DFT results

| Formula | Symmetry | Functional | Unit cell volume (14 atoms) [Å³] |
|---|---|---|---|
| SiC2N4 | Pn-3m | LDA | 291.8 |